Simulation summary

With r2SCAN+rVV10, we obtain for the (001) surface plane of Ba2Ca2As2O (I4/mmm) a surface formation energy of 0.43 J/m^2.
Calculations on the (100) surface plane of NbV2O7 (Pa-3) (terminated by O over V) with r2SCAN yield a surface formation energy of 0.56 J/m^2.